Simulation summary

Task: estimate the DFT-HSE06 result for W2SO5 in P4mm, tetragonal (remark: doubtful: the cell and its end members may not have kept one structure).
Answer: mixing energy relative to WO3 and WS3 in the P4/nmm structure 6.320 meV atom⁻¹